{"formula": "NpNa₅O₆", "sg": "C2/m", "xc": "r2SCAN+SOC", "remark": "The undoped crystal's own electrons and holes change the coefficient by 10 μV/K or more up to 10¹⁹ per cm³ at 900 K, and the second set's often at heavier doping and lower temperature too. Those values hang on the gap, and on giving electrons and holes the same relaxation time. r2SCAN usually makes a gap too narrow. HSE06 gives these bands a gap of 2.94 eV; The holes are so heavy that they may hop rather than move in bands, which the calculation assumes", "thermoelectric power of the undoped crystal at 900 K with density-of-states scattering [μV K⁻¹]": 770}
{"formula": "InGa3TeSe3", "sg": "Cm", "case": "sheet, 1 layer", "xc": "rVV10", "energy of cleavage [J/m2]": 0.31}